{"compound": "monoclinic Na2MnHfTe4", "space_group": "P2/m, monoclinic", "method": "r2SCAN+rVV10", "mean atomic spin moment of manganese including its induced spin density [μB]": 5}
{"compound": "Ra2CrNbO6", "space_group": "Fm-3m", "method": "r2SCAN+U", "mean atomic spin moment of chromium including its induced spin density [μB]": 3}